Within HISS, TiRh2In in Fm-3m is found to have a volume of the conventional unit cell of 243.1 Å³ and a number of formula units Z of 4. Within vdW-DF3-opt1, GeNH6F in R3m is found to have a volume of the conventional unit cell (hexagonal axes) of 273.3 Å³, a number of atoms in the cell of 27 and a volume per atom of 10.12 Å³. Within rVV10, C3H3N7O3 in P-1 is found to have a unit cell volume of 342.5 Å³ and a number of formula units Z of 2. Within r²SCAN, the niobium germanide Nb3Ge in Pm-3m is found to have a cell volume V (4 atoms) of 68.25 Å³. the Ba-Pt-In compound BaPt2In2 in I4/mmm was studied in r²SCAN+rVV10, where its cell volume equals 238.7 Å³ and its number of atoms in the cell equals 10. the lithium radium barium hydride Li2RaBaH6 in P4/mmm was studied in r²SCAN, where its unit cell volume (10 atoms) equals 133.6 Å³. Ni2Si in Pnma was studied in GGA-PBEsol, where its unit cell volume equals 127.4 Å³ and its number of atoms in the cell equals 12. Within optB86b-vdW, CoCN2 in P63/mmc is found to have a unit-cell volume (Z = 2) of 70.12 Å³ and a volume per atom of 8.765 Å³. the gallium tantalum oxide GaTaO4 in Cmmm was studied in LDA, where its unit-cell volume equals 127.7 Å³ and its number of atoms in the cell equals 12. the silver indium iodide AgInI4 in R-3m was studied in optB88-vdW, where its volume of the conventional unit cell (hexagonal axes) equals 1291 Å³ and its number of formula units Z equals 6. the chromium nickel fluoride CrNiF6 in R-3 was studied in SevenNet-0 (machine-learned potential), where its unit-cell volume (hexagonal axes, Z = 3) equals 319.0 Å³. Within GGA-PBEsol, the Y-Lu-Ni-In compound YLuNi2In4 in Amm2 is found to have a unit cell volume of 315.7 Å³ and a number of atoms in the cell of 16. the Nb-W-Mo compound Nb8W2Mo in C2/m was studied in r²SCAN, where its unit cell volume equals 381.0 Å³ and its number of atoms in the cell equals 22. Within r²SCAN, the Sc-Zr-In compound Sc4Zr4In in I4/mmm is found to have a conventional cell volume of 421.6 Å³ and a number of atoms in the cell of 18. Within r²SCAN+rVV10, the cesium copper selenide CsCuSe2 in Cmcm is found to have a unit-cell volume (Z = 4) of 578.1 Å³. Within r²SCAN, CsSrMnCrN4 in Pbcm is found to have a volume of the unit cell (32 atoms) of 536.0 Å³.